{"formula": "PtPdLa", "sg": "Cmcm, No. 63", "xc": "r2SCAN", "magnitude of the Pd quadrupole coupling constant [MHz]": 249, "highest pure quadrupole resonance frequency of palladium [MHz]": 67.9}
{"formula": "PtNi2Si", "sg": "Pmma, No. 51", "xc": "r2SCAN", "remark": "doubtful: the cell's symmetry or starting geometry may have kept it from a lower structure", "mean atomic volume [A^3/atom]": 12}
{"formula": "interface of In0.5625Ga0.4375P with Al0.5625Ga0.4375As0.75P0.25, coherently strained to (001)-oriented GaAs", "xc": "HSE06+SOC", "conduction band offset (Al0.5625Ga0.4375As0.75P0.25 relative to In0.5625Ga0.4375P) [eV]": 0.114, "valence band offset (In0.5625Ga0.4375P relative to Al0.5625Ga0.4375As0.75P0.25) [eV]": -0.044, "calculated bandgap of In0.5625Ga0.4375P [eV]": 1.835, "calculated bandgap of Al0.5625Ga0.4375As0.75P0.25 [eV]": 1.905}
{"formula": "TlGeF5", "sg": "C2/c, No. 15", "xc": "r2SCAN", "mean atomic volume [A^3/atom]": 16}
{"formula": "W2B(101) covered by CuPd(110)", "xc": "r2SCAN+rVV10", "separation work [J/m2]": 4.36, "work of adhesion (capped at twice the metal surface energy) [J/m2]": 3.90, "Young contact angle θ_Y [°]": 0, "interfacial distance [angstrom]": 1.89}
{"formula": "Y5IrRhIn4", "sg": "Pbam, No. 55", "case": "randomly substituted solid solution", "xc": "r2SCAN", "ΔH_mix [meV per atom]": -0.9, "interaction parameter Ω [eV per shared site]": -0.020, "density [g/cm³]": 7.51, "(V − V_Vegard)/V_Vegard [%]": 0.0}
{"formula": "CaFeSbO5", "sg": "C2/c", "xc": "r2SCAN+U", "hole effective mass at 19 degrees from the direction perpendicular to the ab plane [m_e]": 1.7, "hole effective mass at 19° from the a axis [m_e]": 5.2, "hole effective mass along the b axis [m_e]": 10}
{"formula": "Ca5BaO6", "sg": "C2/m, No. 12", "case": "(001) biaxial strain, ε = +3%", "xc": "HLE17", "calculated energy gap [eV]": 4.1}
{"formula": "Zr3S2Se4", "sg": "P-3m1", "case": "+1% biaxial strain in the (0001) plane", "xc": "GFN1-xTB (tight binding)", "remark": "doubtful: it relaxed to a cell whose proportions differ from the given one's by over 8%", "lowest optical phonon frequency at Γ (imaginary shown as negative) [1/cm]": 19.13}
{"formula": "Al2SrS4", "sg": "Fddd, No. 70", "xc": "r2SCAN", "effective hole mass along the crystallographic c axis [m_e]": 0.64, "effective mass of holes in the a direction [m_e]": 2.2, "hole effective mass along the b axis [m_e]": 2.5}
{"formula": "MnMg3I8", "sg": "R-3m, No. 166", "xc": "r2SCAN+U+rVV10", "average Mg Bader charge [e]": 1.68, "average Mn Bader charge [e]": 1.22, "average I Bader charge [e]": -0.78}
{"formula": "Ag2BeGeS4", "sg": "I-4", "case": "Ge on S's site", "xc": "r2SCAN with HSE06 band edges", "number of singly occupied orbitals in the +2 charge state": 0.00, "number of singly occupied orbitals in the +1 charge state": 1, "number of singly occupied orbitals in the 0 charge state": 0.00, "number of singly occupied orbitals in the -1 charge state": 1, "number of singly occupied orbitals in the -2 charge state": 0.00}
{"formula": "Rh2ThB2C", "sg": "I4/mmm, No. 139", "xc": "r2SCAN", "bare conduction-electron plasma energy E_p [eV]": 4.38, "lowest unscreened intraband plasma energy over electric-field directions [eV]": 4.16, "energy of the lowest plasmon mode [eV]": 15.06, "solar-weighted absorptance of an optically thick sample [%]": 49, "fraction of daylight transmitted by a 10-nm-thick film [%]": 20, "energy width ΔE of the hyperbolic window [eV]": 0.00}
{"formula": "GaPd14Rh", "sg": "Amm2, No. 38", "xc": "r2SCAN", "calculated energy gap [eV]": 0.0}
{"formula": "Ir2YGe2", "sg": "I4/mmm, No. 139", "xc": "r2SCAN", "bulk resistivity times mean free path along the axis where the product is largest [×10⁻¹⁶ Ω m²]": 23.9}
{"formula": "VB2O4", "sg": "C2/c, No. 15", "xc": "r2SCAN+U", "mean on-site force constant Φ_ii of V [N/m]": 250, "mean on-site force constant Φ_ii of B [N/m]": 500, "mean on-site force constant Φ_ii of O [N/m]": 394}
{"formula": "Zn2RaO3", "sg": "I4/mmm, No. 139", "xc": "r2SCAN", "Ra-site V_zz [×10²¹ V/m²]": 32.5, "asymmetry parameter η of the Ra EFG tensor": 0.00, "Zn-site V_zz [×10²¹ V/m²]": 2.12, "asymmetry parameter η of the Zn EFG tensor": 0.00, "magnitude of the Zn quadrupole coupling constant [MHz]": 6.26, "highest pure quadrupole resonance frequency of zinc [MHz]": 1.88}
{"formula": "MoLa2O6", "sg": "P21/c, No. 14", "xc": "r2SCAN", "B_0 [GPa]": 77}
{"formula": "face-centered cubic Kr", "xc": "MGGAC", "remark": "doubtful", "directional harmonic mean hole mass ⟨1/m_h*⟩⁻¹ [m_e]": 2.264}
{"formula": "Ga5Au2Mg4", "sg": "P2/m, No. 10", "xc": "r2SCAN", "remark": "metallic, and in good metals electrons carry most of the heat", "B/G": 2.21, "longitudinal speed of sound [km/s]": 3.95, "transverse sound velocity [km/s]": 2.10, "mean acoustic wave velocity [km/s]": 2.35, "Θ_D [K]": 265, "minimum lattice thermal conductivity [W/m-K]": 0.65}
{"formula": "Ag3Ca5", "sg": "P63/mcm, No. 193", "xc": "r2SCAN", "bare conduction-electron plasma energy E_p [eV]": 3.25, "lowest unscreened intraband plasma energy over electric-field directions [eV]": 3.17, "energy of the lowest plasmon mode [eV]": 4.44, "width of the transparent window on the high-energy side of the plasmon [eV]": 0.00, "plasmonic figure of merit −ε′/ε″ at 633 nm": 2.1, "solar-weighted absorptance of an optically thick sample [%]": 24}
{"formula": "PdNaRbF6", "sg": "P312, No. 149", "xc": "r2SCAN", "magnitude of the Na quadrupole coupling constant [MHz]": 2.08, "highest pure quadrupole resonance frequency of sodium [MHz]": 1.04, "F-site V_zz [×10²¹ V/m²]": 21.5, "asymmetry parameter η of the F EFG tensor": 0.07}
{"formula": "CuRb2AsCl6", "sg": "Fm-3m, No. 225", "xc": "r2SCAN+rVV10 shifted to the HSE06 gap", "refractive index in the long-wavelength limit": 2.37, "optical dielectric constant": 5.62, "refractive index at 589 nm": 2.75, "direct optical absorption onset E_onset at 1 μm⁻¹ [eV]": 2.74, "calculated blueshift of the absorption onset from the bandgap [eV]": 1.28, "direct optical absorption onset E_onset at 10 μm⁻¹ [eV]": 2.74}
{"formula": "Al2MnCr3", "sg": "P4mm, No. 99", "xc": "r2SCAN", "formation energy per atom [eV atom⁻¹]": -0.1}